Computed values

## IrCd5 (space group P-62m)
r²SCAN results
net moment: 0.00 μB/atom

## Li2CdGeS4 (space group Pmn21)
r²SCAN results
energy of formation: -1.00 eV/atom

## Al8Ni4Sc (space group I4/mmm, #139)
r²SCAN results
density: 4.60 g/cm³
energy above competing phases: 8 meV/atom
cohesive energy: 4.56 eV/atom
states at Fermi level: 0.34 per eV per atom

## B3 BeTe, (110) plane strained biaxially by +1.2%
HSEsol results
calculated band gap: 2.48 eV
experiment: unstrained BeTe (F-43m): band gap = 2.8 eV